DFT results

Cu12Nb4Te15S in #160 by HSEsol → unit cell volume (hexagonal axes) 2444 Å³, number of formula units Z 3
Hg4S3Se in #6 by Stillinger-Weber (force field) → cell volume V (8 atoms) 206.7 Å³
Cd2Ag2AsPO8 in #38 by LDA → conventional cell volume 348.7 Å³, number of atoms in the cell 28
Ga12P6As3BiSb2 in P1 by PBEsol → unit cell volume (Z = 1) 550.2 Å³, volume per atom 22.93 Å³
La2NiZrO6 in #14 by r²SCAN+U → unit-cell volume (20 atoms) 263.6 Å³
In3PAsSb in #44 by MACE-MPA-0+D3(BJ) (machine-learned potential) → volume of the conventional unit cell 355.3 Å³, number of atoms in the cell 12
LiIn in #166 by PBEsol → unit-cell volume (hexagonal axes, Z = 3) 124.4 Å³
LiMoF4 in #14 by r²SCAN+U → unit cell volume (12 atoms) 144.0 Å³
LaGeO2(PO4) in #113 by r²SCAN+rVV10 → volume of the conventional unit cell 230.4 Å³, number of atoms in the cell 18
Zr2PtGe2 in #127 by r2SCAN → cell volume (Z = 2) 177.9 Å³
CsNi3F12 in #2 by r²SCAN+U → unit cell volume 221.3 Å³, number of formula units Z 1
LiVO3 in #167 by r2SCAN → unit cell volume (hexagonal axes) 272.7 Å³, number of atoms in the cell 30, volume per atom 9.090 Å³
CaAg3Si2 in #191 by PET-OMat-S (machine-learned potential) → unit-cell volume (Z = 1) 119.0 Å³
RuCoPtSi6 in #156 by PET-MAD-S 1.6 (machine-learned potential) → cell volume (Z = 1) 130.0 Å³
CdHgZnTe3 in #44 by PET-OMat-S (machine-learned potential) → cell volume V 409.8 Å³, number of atoms in the cell 12
Zn5MnSe2Te4 in #8 by MACE-MPA-0 (machine-learned potential) → unit cell volume 671.4 Å³, number of atoms in the cell 24, volume per atom 27.97 Å³
V2Mo in Fmmm by r²SCAN+SOC → volume of the unit cell 168.3 Å³, number of atoms in the cell 12
Cs2GaCl5 in I4mm by PET-OMat-S (machine-learned potential) → cell volume 589.3 Å³, number of atoms in the cell 16
PrGaC in Cmcm by r2SCAN → cell volume (12 atoms) 232.7 Å³
Mg2TeS in #65 by HSE06 → unit cell volume (16 atoms) 462.2 Å³, volume per atom 28.88 Å³
Re2BeAlSi2 in #38 by r2SCAN → unit cell volume 152.0 Å³, number of atoms in the cell 12
Cd2Zn3S3Se2 in #44 by optB88-vdW → cell volume V (20 atoms) 472.0 Å³, volume per atom 23.60 Å³
Pr4Cu3Bi8 in #115 by r2SCAN → unit-cell volume (Z = 1) 415.4 Å³
Al5P2Sb3 in #119 by r2SCAN → cell volume 511.6 Å³, number of formula units Z 2
GeSiH2F6 in R3m by rev-vdW-DF2 → unit cell volume (hexagonal axes) 471.0 Å³, number of atoms in the cell 30, volume per atom 15.70 Å³
Mn2TiO4 in #95 by r2SCAN → unit-cell volume (28 atoms) 320.6 Å³
PtAg in Pm-3m by r2SCAN → unit cell volume 32.56 Å³, number of atoms in the cell 2, volume per atom 16.28 Å³
Ca2BiI in R-3m by HSE06 → unit-cell volume (hexagonal axes, Z = 3) 435.9 Å³
Pt3Pd5 in #166 by optB88-vdW → unit cell volume (hexagonal axes, Z = 3) 369.6 Å³, volume per atom 15.40 Å³
Ce2Mg15Ni2 in Cmmm by r2SCAN → conventional cell volume (38 atoms) 854.2 Å³
BaSrMgP2 in #8 by r²SCAN+D4 → unit cell volume (Z = 4) 572.6 Å³, volume per atom 28.63 Å³
CoPt in #221 by PBE → cell volume (2 atoms) 27.33 Å³